## Au2WS4 [I-42m]
rVV10 results
bulk modulus: 32 GPa

## MnTiTaO6 [P4_2nm]
r²SCAN+U results
electron density of states mass: 13 m_e
effective density of conduction states at 300 K: 1.1e+21 per cm³
distance to the next conduction band of its spin: 0.00 eV
hole mass: 3.4 m_e
hole density of states mass: 5.6 m_e
effective density of valence states at 300 K: 3.3e+20 per cm³

## tetragonal pentamolybdenum trisilicide [I4/mcm], dilute C substituting for Si
r²SCAN results
heat of solution at saturation: 2.46 eV
change of volume: -6.1 Å³ per solute atom

## CaRhBi [Pnma], (201) surface
r²SCAN+rVV10 results
surface energy: 1.01 J/m²